| compound | space group | method | result |
|---|---|---|---|
| cubic Sc₃InN(110) deposited on fcc Cu(111), fit 2 | - | r2SCAN+rVV10 | work of separation per unit area 2.28 J m⁻²; minimum distance across the interface d_min 2.34 Å; contact potential difference -2.03 eV |
| YAgGe2 | P21/m | r2SCAN meta-GGA | ε″ (interband, 0.5 eV) 37; ε″ (interband, 0.75 eV) 35; ε″ (interband, 1 eV) 40; ε″ (interband, 1.25 eV) 35; ε″ (interband, 1.5 eV) 29; ε″ (interband, 2 eV) 24 |
| V15Rh | Pm-3m | r2SCAN meta-GGA | net magnetic moment μ 0.2 μ_B/atom |
| PdAsS | Pca2₁ | r2SCAN meta-GGA | ħω_p 3.37 eV; √⟨v_F²⟩ 3.84 ×10⁵ m/s; ρ·λ 18.3 ×10⁻¹⁶ Ω m²; lowest plasma frequency ω_p 2.91 eV; maximum Drude plasma frequency 3.99 eV; product of resistivity and electron mean free path along the most favourable axis 14.2 ×10⁻¹⁶ Ω m² |